We ran DFT (r2SCAN) on Ca4N2S (001) (space group Cmcm) (terminated by a half layer of CaS, with Ca beneath, from the bulk band edges) and found that its surface ionization energy is 2.63 eV.

When the (10-14) surface of PbSnTe2 (space group R3m) (ending in Sn over Te, from the bulk band edges) is calculated with r²SCAN+rVV10, the surface ionization energy is 4.16 eV.

When the (001) surface plane of barium monouranate (BaUO4) (space group Pbcm) (terminated by a half layer of BaO, with O beneath, from the bulk band edges) is calculated with DFT (r2SCAN), the surface ionization energy is 4.56 eV.

We ran hybrid DFT (HSE06) on α-zirconium(IV) molybdate (0001) (terminated by 3 O, with 3 Mo beneath, from the bulk band edges) and found that its surface ionization energy is 9.88 eV.

When the (111) surface of Ba7Ir6O19 (space group C2/m) (ending in O over Ba, from the bulk band edges) is calculated with DFT (r2SCAN), the surface ionization energy is 3.02 eV.

When a 2D slab of yttrium(III) bromide (YBr3) (space group R-3) (4 monolayers) is calculated with HISS, the surface ionization energy is 8.68 eV.

When the (201) surface plane of potassium europium palladium oxide KEuPdO3 (space group C2/m) (O-terminated, with Eu beneath, from the bulk band edges) is calculated with hybrid DFT (HSE06), the surface ionization energy is 5.11 eV.

We ran r²SCAN+U on the (102) surface of Ba2CoF6 (space group I4/mmm) (ending in half a plane of F over Ba, from the bulk band edges) and found that its surface ionization energy is 6.16 eV.